Calculated properties

According to r²SCAN, YMn2Pd8 in No. 12 has a magnetic moment of 0.00 μB per formula unit. According to r²SCAN, ZrMoP in Pnma has a magnetic moment per formula unit of 0.00 μB. According to GGA-PBEsol, URu2Si2 in No. 139 (remark: not the ground state) has a magnetic moment of 1.43 μB/formula unit. At the r²SCAN+rVV10 level, cubic BaMoO3 shows a magnetic moment of 0.00 μB/formula unit. According to r²SCAN, Cu4Be in No. 123 has a magnetic moment per formula unit of 0.00 μB. According to r²SCAN, CoRuP in P4/nmm has a net moment of 1.85 μB/formula unit. According to LDA, Zr2W3Re in No. 166 has a net magnetic moment of 0.00 μB per formula unit. According to r²SCAN, NaTi2Mn6O13 in R-3 (remark: another spin order may be lower) has a magnetic moment of 24.99 μB/formula unit. According to r²SCAN, Ag3CuRh2O6 in No. 12 has a total magnetic moment of 0.00 μB/formula unit. At the r²SCAN level, Cs5MnO4 in No. 2 shows a total spin moment of 0.00 μB/formula unit. According to GGA-PBE, Pd4Ni3Ga7 in R3 has a total spin moment of 0.00 μB/formula unit. According to r²SCAN, CuSO4·5H2O in P-1 has a magnetic moment of 1.00 μB per formula unit. According to PBEsol+U+D3(BJ), Cs2NpBr6 in No. 225 (remark: other calculations of this phase find no net moment) has a magnetic moment per formula unit of 3.00 μB. According to r²SCAN+rVV10, Na3La2PaSe6 in No. 12 has a total spin moment of 0.00 μB per formula unit. At the GGA-PBEsol level, NbNiB3 in Cmcm shows a net moment per formula unit of 0.00 μB. According to r²SCAN, BeZnSn2Sb4 in No. 82 has a net moment per formula unit of 0.00 μB.